First-principles data

When Sr2MgH6 (space group P-3m1) is calculated with LDA, the conventional cell volume (9 atoms) is 101.7 Å³.